Simulation summary

Ba₆AsS₂Cl₃ (C2/m, No. 12); r²SCAN+rVV10; unit cell volume (Z = 2): 789.4 Å³
ZrTiSi2O8 (I-4m2); vdW-DF-cx; unit cell volume: 249.8 Å³; number of atoms in the cell: 24; volume per atom: 10.41 Å³
AgZn₂GaO₄ (I-42m, No. 121); HSE06; unit cell volume: 203.5 Å³; number of atoms in the cell: 16
Ni₂PdCu₅ (C2/m, No. 12); r2SCAN; unit cell volume (16 atoms): 186.1 Å³
MgTaO₃ (Pm-3m, No. 221); r2SCAN; unit cell volume: 62.73 Å³; number of formula units Z: 1; volume per atom: 12.55 Å³
MoAl (P6₃/mmc, No. 194); MS2; unit cell volume (4 atoms): 61.44 Å³
PbSiGe₂ (Amm2, No. 38); PBEsol; unit cell volume (16 atoms): 415.4 Å³; volume per atom: 25.96 Å³
1T-HfSe₂ (P-3m1, No. 164); r²SCAN+rVV10; unit cell volume: 75.59 Å³; number of atoms in the cell: 3